revPBE+D3 gives La3S4 in I-43d a magnetic moment of 0.00 μB per formula unit.
r2SCAN+rVV10 predicts that TlNiSbS₃ in No. 11 has a magnetic moment of 0.00 μB per formula unit.
r²SCAN gives cubic antiperovskite Sr₃PbO a magnetic moment of 0.00 μB per formula unit.
PBE+U predicts that MgFe₃O₂F₆ in No. 14 has a magnetic moment of 0.00 μB per formula unit.
r²SCAN gives DyGa₃ in No. 221 (remark: 4f moments left out) a magnetic moment of 0.00 μB per formula unit.
r²SCAN gives TiPdIn₂ in No. 63 a magnetic moment of 0.00 μB per formula unit.
r²SCAN predicts that Sn₃Ge₂ in No. 2 has a magnetic moment of 0.00 μB per formula unit.
r2SCAN+U+rVV10 gives MgMn2Cl6 in Pnnm a magnetic moment of 0.00 μB per formula unit.
r2SCAN+U predicts that NaMnOF in No. 156 has a magnetic moment of 0.00 μB per formula unit.
r²SCAN predicts that ScTiPt₂ in No. 2 has a magnetic moment of 0.00 μB per formula unit.
GGA-PBEsol gives Co₂RuAl₄ in No. 160 (remark: another spin order may be lower) a magnetic moment of 0.60 μB per formula unit.
r²SCAN predicts that CaZrNi₁₀ in No. 47 has a magnetic moment of 3.87 μB per formula unit.
r²SCAN gives Re₄Ge₃ in No. 220 a magnetic moment of 0.00 μB per formula unit.
r2SCAN+rVV10 predicts that BaSc₃Bi in No. 139 has a magnetic moment of 0.77 μB per formula unit.
r2SCAN+rVV10 gives TiAuP in No. 143 a magnetic moment of 0.00 μB per formula unit.
r2SCAN+rVV10 predicts that U(C₂O₄)₂·2H₂O in No. 15 (remark: the magnetic order is undecided) has a magnetic moment of 2.00 μB per formula unit.
r²SCAN gives Sc3AlO6 in R3 a magnetic moment of 0.00 μB per formula unit.
r2SCAN+U+rVV10 gives HgFe₁₂O₁₃Cl₁₂ in No. 11 a magnetic moment of 0.00 μB per formula unit.
HSE predicts that GeO₂ in No. 146 has a magnetic moment of 0.00 μB per formula unit.
r²SCAN predicts that UPtSi in No. 12 has a magnetic moment of 0.00 μB per formula unit.
rev-vdW-DF2 predicts that BiIn₂AsS₂ in No. 156 has a magnetic moment of 0.00 μB per formula unit.
r2SCAN+rVV10 predicts that SbAsS₃ in No. 34 has a magnetic moment of 0.00 μB per formula unit.
r2SCAN+U predicts that CdMnOF₂ in No. 63 has a magnetic moment of 0.00 μB per formula unit.
r²SCAN gives Gd₃Au₄Al₂ in No. 12 a magnetic moment of 0.00 μB per formula unit.
r²SCAN predicts that NaAcS₂ in No. 166 has a magnetic moment of 0.00 μB per formula unit.
r²SCAN gives TlNb(CN)₃ in No. 164 a magnetic moment of 0.00 μB per formula unit.
r2SCAN+rVV10 predicts that GePBr in No. 156 has a magnetic moment of 0.00 μB per formula unit.
r²SCAN gives ThTiO₄ in No. 141 a magnetic moment of 0.00 μB per formula unit.
r²SCAN gives BaC₄O₄ in No. 140 a magnetic moment of 0.00 μB per formula unit.
r²SCAN predicts that Ca₃(BO₃)₂ in No. 167 has a magnetic moment of 0.00 μB per formula unit.
r²SCAN predicts that Ta₂Nb₂WRe₃ in No. 224 has a magnetic moment of 0.00 μB per formula unit.
r²SCAN gives Sc₅TaC₄ in No. 12 a magnetic moment of 0.00 μB per formula unit.